First-principles data

lithium copper zirconium telluride LiCu<sub>3</sub>ZrTe<sub>4</sub> (P-43m) | GGA-PBEsol | refractive index at 193 nm: 2.077 | extinction coefficient at 193 nm: 2.039 | long-wavelength refractive index (mean over directions): 2.960 | birefringence (extraordinary less ordinary index): 0.000